DFT results

r2SCAN run on Y3AsP2 [I4/mmm] finished: DOS-weighted average of E − E_F over occupied P 3p states = -2.23 eV
r2SCAN run on NpFeCoP2 [I-4m2] finished: DOS-weighted average of E − E_F over occupied Co 3d states = -2.50 eV, n(P 3p) per atom summed over filled states = 3.5, DOS-weighted average of E − E_F over occupied P 3p states = -4.88 eV
r2SCAN+rVV10 run on SiAsPo3 [R-3] finished: DOS-weighted average of E − E_F over occupied Po 6p states = -2.90 eV
r2SCAN+rVV10 run on Ba3La3ScTe8 [R-3m] finished: DOS-weighted average of E − E_F over occupied Sc 3d states = -3.13 eV, n(Te 5s) per atom summed over filled states = 1.7, DOS-weighted average of E − E_F over occupied Te 5s states = -11.71 eV, n(Te 5p) per atom summed over filled states = 4.8, DOS-weighted average of E − E_F over occupied Te 5p states = -3.40 eV
r2SCAN run on Y4As3P [Cmmm] finished: DOS-weighted average of E − E_F over occupied P 3p states = -2.34 eV
r2SCAN run on Sc2Zr4C3S3 [C2/c] finished: DOS-weighted average of E − E_F over occupied S 3p states = -4.72 eV